r2SCAN predicts that Mn3TiSe6 [R3, #146] has an energy above hull of 64 meV/atom, a cohesive energy of 3.86 eV/atom, a states at Fermi level of 0.35 per eV per atom, an unenhanced Sommerfeld coefficient of 8.3 mJ/(mol K²) and a density of 5.34 g/cm³.

r2SCAN predicts that Nd3BeCrS7 [P63] has a vibrational entropy (50 K) of 32 J/(mol K), a vibrational entropy (100 K) of 103 J/(mol K), a vibrational entropy (200 K) of 239 J/(mol K), a vibrational entropy (298 K) of 341 J/(mol K), a vibrational entropy (600 K) of 536 J/(mol K) and a vibrational entropy (1000 K) of 686 J/(mol K).

PBEsol+DMFT gives Co2PdNi4 [I4mm] an electronic heat capacity coefficient γ of 149.38 mJ/(mol K²).

r2SCAN+U gives CdCo2F6 [P-31m, #162] a vibrational entropy (50 K) of 18.0 J/(mol K), a vibrational entropy (100 K) of 63.9 J/(mol K), a vibrational entropy (200 K) of 156.6 J/(mol K), a vibrational entropy (298 K) of 229.5 J/(mol K), a vibrational entropy (600 K) of 374.4 J/(mol K) and a vibrational entropy (1000 K) of 486.0 J/(mol K).

r2SCAN gives Sc4BCl6 [Pbam, #55] an energy above hull of 0.0 meV/atom, a cohesive energy of 4.77 eV/atom, a states at Fermi level of 0.37 per eV per atom, an unenhanced Sommerfeld coefficient of 9.6 mJ/(mol K²) and a density of 2.55 g/cm³.

r2SCAN+DMFT at 600 K with a fixed double counting gives CaHoNi2As2 [P63/mmc, #194] (remark: 4f levels left out) a magnetic ions' share of the states at the poorer edge of the gap by DMFT, taken as 0 if there is no gap or a wide band sets it of 0.00 % and an electronic heat capacity coefficient by DMFT of 4.464 mJ/(mol K²).

PET-OMAD-S (machine-learned potential) predicts that Pd3PtAs8 [R-3, #148] has a mean linear thermal expansion coefficient at 300 K of 9.188 10⁻⁶/K, a mean Grüneisen parameter at 300 K of 1.587, a heat capacity at constant pressure at 300 K of 283.1 J/(mol K) and an entropy at 298.15 K of 369.2 J/(mol K).

r2SCAN+U gives layered LiCrO2 [R-3m, #166] a vibrational entropy (50 K) of 0.8 J/(mol K), a vibrational entropy (100 K) of 7.2 J/(mol K), a vibrational entropy (200 K) of 31.2 J/(mol K), a vibrational entropy (298 K) of 56.4 J/(mol K), a vibrational entropy (600 K) of 115.2 J/(mol K) and a vibrational entropy (1000 K) of 163.2 J/(mol K).

PBEsol+DMFT gives a Co4ZnGa3(10-10) slab [R-3m, #166] (3.5 Å thick film) an electronic heat capacity coefficient γ of 124.00 mJ/(mol K²).

PBEsol+DMFT gives NiAg2 [C2/m, #12] (under an applied pressure of 16 GPa) an electronic heat capacity coefficient γ of 7.713 mJ/(mol K²).

r2SCAN gives Sr3PaTi2O9 [P-3m1, #164] an energy above hull of 56 meV/atom, a cohesive energy of 6.55 eV/atom, a states at Fermi level of 0.21 per eV per atom, an unenhanced Sommerfeld coefficient of 7.5 mJ/(mol K²), a density of 5.98 g/cm³ and a formation energy with spin-orbit coupling of -3.442 eV/atom.

r2SCAN predicts that Ca3AuSi3 [C2/m, #12] has an energy above hull of 6 meV/atom, a cohesive energy of 4.05 eV/atom, a states at Fermi level of 0.22 per eV per atom, an unenhanced Sommerfeld coefficient of 3.57 mJ/(mol K²), a density of 4.22 g/cm³ and a formation energy with spin-orbit coupling of -0.681 eV/atom.